Calculated properties

Formula, Symmetry, Case, Theory, Remark, Result
C10H20CuN2O6, "P21/c, monoclinic", -, HSE06, -, sizes of the largest moments within atomic spheres (Cu) 0.74 μB
VGaO2, "C2/m, monoclinic", -, r²SCAN+U, -, field gradient Vzz (Ga) 0.65 ×10²¹ V/m²; field gradient's asymmetry (Ga) 0.22; quadrupole coupling size (Ga) 2.69 MHz; highest NQR line (Ga) 1.36 MHz; field gradient Vzz (V) -6.31 ×10²¹ V/m²; field gradient's asymmetry (V) 0.95
"trigonal SiO2(10-10) with a MgCN2(11-20) overlayer, fit 2", -, -, r²SCAN+rVV10 with HSE06 band edges, -, valence offset (film less substrate) 3.33 eV; conduction offset (film less substrate) 0.492 eV
MgXe2F16As2, "Pbam, orthorhombic", -, r²SCAN+rVV10, -, shear modulus 9 GPa; Young's modulus 23 GPa
SrGaSbO5, C2/c, -, r2SCAN, without LO-TO splitting, highest zone-center phonon 826 cm-1
CaIn6Bi, Cmmm, -, r2SCAN, -, absorption of a small sphere in water (400 to 700 nm) 8.6 μm²/μm³; absorption of a small sphere in water (700 to 1350 nm) 1.7 μm²/μm³
Pb3Tm5Ge, "C2/m, monoclinic", start: r²SCAN, G0W0 from r²SCAN, -, lifetime of electrons at 2 eV by G0W0 6.5 fs; inelastic mean free path of electrons at 2 eV by G0W0 1.6 nm; lifetime of holes at 2 eV by G0W0 3.7 fs; inelastic mean free path of holes at 2 eV by G0W0 0.9 nm; inelastic mean free path of electrons at 5 eV by G0W0 0.3 nm
IrMn3Zr2, "R-3m, rhombohedral", -, r²SCAN+SOC, -, "orbital moments (spins along [4 −4 1], Mn) 0.022 μB"
Si0.89Zr0.11O0.348N1.101 glass, -, -, r²SCAN+rVV10, a learned potential made the glass; this method failed its lab check; its conductivities tend to be low, Allen-Feldman thermal conductivity (100 K) 0.427 W/(m K); Allen-Feldman thermal conductivity (150 K) 0.682 W/(m K); Allen-Feldman thermal conductivity (200 K) 0.881 W/(m K); Allen-Feldman thermal conductivity (250 K) 1.03 W/(m K); Allen-Feldman thermal conductivity (400 K) 1.31 W/(m K); Allen-Feldman thermal conductivity (500 K) 1.40 W/(m K)
Ba8AsP3I4, "R-3m, rhombohedral", -, r²SCAN+rVV10, -, formation energy -1.72 eV/atom
Ni2SrSi2N, "I4/mmm, tetragonal", -, r2SCAN, -, quadrupole coupling size (Ni) 11.4 MHz; highest NQR line (Ni) 5.68 MHz; field gradient Vzz (Si) -0.87 ×10²¹ V/m²; field gradient's asymmetry (Si) 0.00; field gradient Vzz (N) 0.89 ×10²¹ V/m²; field gradient's asymmetry (N) 0.00
Sn2GaCr2V3, "I4/m, tetragonal", -, r2SCAN, -, shear modulus 63 GPa; Young's modulus 157 GPa